Calculated properties

Task: estimate the DFT (r2SCAN) result for a neutral hydrogen vacancy in HCrO2 in #9 (calculated in a cell of 32 atoms).
Answer: mean outward shift of the defect site's first shell of neighbours 0.160 Å and largest shift of a host atom 0.167 Å

Task: estimate the DFT (r2SCAN) result for a neutral tellurium vacancy (next to 3 Cd and 3 Sn) in Cd4SnS3Te2 in #8 (calculated in a cell of 30 atoms).
Answer: mean outward shift of the defect site's first shell of neighbours -0.019 Å and largest shift of a host atom 0.419 Å

Task: estimate the DFT (r2SCAN) result for a neutral arsenic vacancy (8-fold site) in Ca6As3O2 in #139 (calculated in a cell of 33 atoms).
Answer: mean outward shift of the defect site's first shell of neighbours 0.235 Å and largest shift of a host atom 0.262 Å

Task: estimate the DFT (r2SCAN) result for neutral antisite sodium on the bromine sublattice in Na4BrI3 in #221 (calculated in a cell of 32 atoms).
Answer: mean outward shift of the defect site's first shell of neighbours 0.252 Å and largest shift of a host atom 0.252 Å

Q: What does DFT (r2SCAN) give for a neutral copper vacancy (next to 10 Cu and 2 Sn) in Cu7Sn in #225 (calculated in a cell of 32 atoms)?
A: The mean outward shift of the defect site's first shell of neighbours is -0.011 Å and the largest shift of a host atom is 0.172 Å.

Q: What does DFT (r2SCAN) give for a neutral Se-on-Mg antisite in MgAl2Se4 in P-42m (28-atom cell)?
A: The mean outward shift of the defect site's first shell of neighbours is 0.108 Å and the largest shift of a host atom is 0.177 Å.

Q: What does DFT (r2SCAN) give for neutral antisite lanthanum on the gallium sublattice (5-fold site) in LaRhGa3 in #107 (calculated in a cell of 25 atoms)?
A: The mean outward shift of the defect site's first shell of neighbours is 0.250 Å and the largest shift of a host atom is 0.375 Å.

Task: estimate the DFT (r2SCAN) result for a neutral mercury vacancy (site 2 of 5) in Hg5ZnSeTe5 in #1 (calculated in a cell of 36 atoms).
Answer: mean outward shift of the defect site's first shell of neighbours -0.313 Å and largest shift of a host atom 0.367 Å

Q: What does DFT (r2SCAN) give for neutral antisite gallium on the iron sublattice in Fe3GaSn2 in #191 (calculated in a cell of 36 atoms)?
A: The mean outward shift of the defect site's first shell of neighbours is 0.053 Å and the largest shift of a host atom is 0.106 Å.